C6H6N2O2S (P-1) by r2SCAN+rVV10 → heat of formation -0.2 eV atom⁻¹
trigonal Ti8C3N3S2 (P-3m1, no. 164) by r²SCAN → heat of formation -1.5 eV atom⁻¹
orthorhombic Ni6Al5Ga (Cmmm, no. 65) by r2SCAN+rVV10 → heat of formation -0.6 eV atom⁻¹
orthorhombic Sr2Ca5Sn3N2 (Cmmm, no. 65) by r²SCAN → heat of formation -0.9 eV atom⁻¹
orthorhombic CuMoTeO6 (P21212, no. 18) by r2SCAN+U+rVV10 → heat of formation -1.4 eV atom⁻¹
rhombohedral GaAl2BSb4 (R3m, no. 160) by PBEsol+D3(BJ) → heat of formation 0.2 eV atom⁻¹
tetragonal Ag2CuSn2 (I4mm, no. 107) by vdW-DF3-opt1 → heat of formation 0.1 eV atom⁻¹
K2TiTeS2 (Cmcm) by r2SCAN+rVV10 → heat of formation -1.5 eV atom⁻¹